{"compound": "amorphous Zr81Ta19 oxide", "method": "r2SCAN+rVV10", "remark": "a learned potential made the glass", "harmonic heat capacity at 500 K [J/g·K]": 0.486, "harmonic heat capacity at 600 K [J/g·K]": 0.502}
{"compound": "amorphous Co50W50", "method": "DFT (r2SCAN)", "remark": "a learned potential made the glass; some cells are partly ordered", "harmonic heat capacity at 500 K [J/g·K]": 0.201, "harmonic heat capacity at 600 K [J/g·K]": 0.202}
{"compound": "amorphous Al29.6B10.4O60", "method": "r2SCAN+rVV10", "remark": "a learned potential made the glass", "harmonic heat capacity at 500 K [J/g·K]": 1.06, "harmonic heat capacity at 600 K [J/g·K]": 1.13}
{"compound": "amorphous Si17.5Ba11.7B7La2.7O61.2", "method": "r2SCAN+rVV10", "remark": "a learned potential made the glass", "harmonic heat capacity at 100 K [J/g·K]": 0.221, "harmonic heat capacity at 150 K [J/g·K]": 0.305, "harmonic heat capacity at 200 K [J/g·K]": 0.371, "harmonic heat capacity at 250 K [J/g·K]": 0.425, "harmonic heat capacity at 300 K [J/g·K]": 0.469, "harmonic heat capacity at 400 K [J/g·K]": 0.536}
{"compound": "amorphous Y15.8Ta8.4Ti7.7Sc3.2O64.9", "method": "r2SCAN+rVV10", "remark": "a learned potential made the glass", "harmonic heat capacity at 500 K [J/g·K]": 0.498, "harmonic heat capacity at 600 K [J/g·K]": 0.515}
{"compound": "amorphous Si22.2Ca16.7O61.1", "method": "r2SCAN+rVV10", "remark": "a learned potential made the glass", "harmonic heat capacity at 500 K [J/g·K]": 0.911, "harmonic heat capacity at 600 K [J/g·K]": 0.958}
{"compound": "amorphous C80Si20 at 3.013 g/cm³", "method": "r2SCAN+rVV10", "remark": "a learned potential made the glass", "harmonic heat capacity at 100 K [J/g·K]": 0.120, "harmonic heat capacity at 150 K [J/g·K]": 0.264, "harmonic heat capacity at 200 K [J/g·K]": 0.421, "harmonic heat capacity at 250 K [J/g·K]": 0.573, "harmonic heat capacity at 300 K [J/g·K]": 0.713, "harmonic heat capacity at 400 K [J/g·K]": 0.944}
{"compound": "amorphous Hf67Si27Ti6 oxide", "method": "r2SCAN+rVV10", "remark": "a learned potential made the glass", "harmonic heat capacity at 100 K [J/g·K]": 0.134, "harmonic heat capacity at 150 K [J/g·K]": 0.201, "harmonic heat capacity at 200 K [J/g·K]": 0.254, "harmonic heat capacity at 250 K [J/g·K]": 0.296, "harmonic heat capacity at 300 K [J/g·K]": 0.328, "harmonic heat capacity at 400 K [J/g·K]": 0.371}
{"compound": "amorphous Sb27In9Se54S10", "method": "r2SCAN+rVV10", "remark": "a learned potential made the glass", "harmonic heat capacity at 500 K [J/g·K]": 0.276, "harmonic heat capacity at 600 K [J/g·K]": 0.277}
{"compound": "amorphous Ti62Zr38 oxide", "method": "r2SCAN+rVV10", "remark": "a learned potential made the glass", "harmonic heat capacity at 100 K [J/g·K]": 0.206, "harmonic heat capacity at 150 K [J/g·K]": 0.336, "harmonic heat capacity at 200 K [J/g·K]": 0.439, "harmonic heat capacity at 250 K [J/g·K]": 0.516, "harmonic heat capacity at 300 K [J/g·K]": 0.572, "harmonic heat capacity at 400 K [J/g·K]": 0.645}